Simulation summary

At the r2SCAN+U level, Ti8BaO16 (P-1) shows a largest on-site spin moment (sphere-integrated) of 0.56 μB.
According to r2SCAN + SOC, hole carriers in TeSe3O9 (Cc) (remark: The holes are so heavy that they may hop rather than move in bands, which the calculation assumes) has a Seebeck coefficient S at T = 600 K and doping concentration 1e+18 cm⁻³ of 788 μV K⁻¹, a Seebeck coefficient S at T = 600 K and doping concentration 1e+19 cm⁻³ of 590 μV K⁻¹, a Seebeck coefficient S at T = 600 K and doping concentration 1e+20 cm⁻³ of 391 μV K⁻¹ and a Seebeck coefficient S at T = 600 K and doping concentration 1e+21 cm⁻³ of 188 μV K⁻¹.
According to rVV10, BiAlSe (P21/m) has a V/N of 30.7 Å^3/atom.
According to DFT-r2SCAN, CoMoBaP2 (I-4m2) has a logarithmic derivative of the magnetic moment with respect to volume of 0.96 and a K of 84.1 GPa.
According to DFT-r2SCAN, 3C-SiC (F-43m) has an isotropic average of the static dielectric tensor of 9.8, an average polar phonon energy of 121 meV and an average phonon energy ⟨ħω⟩ of 75 meV. Experimentally, it has a static permittivity of 10 (3C).
According to DFT-r2SCAN, YPd6Sn4 (P-6m2) has a spectral position of the reflectivity minimum of 660 nm and a reflectivity at the bottom of the spectral dip of 50 %.
According to r2SCAN+rVV10, amorphous (Ge0.87Si0.13)O2 (remark: a learned potential made the glass; this method failed its lab check; its conductivities tend to be low) has a κAF at room temperature of 0.566 W/(m K) and a thermal diffusivity (300 K) of 0.320 mm²/s.
At the DFT-r2SCAN level, Sn3NiY2 (Cm) shows a D(EF) of 0.65 per eV per atom.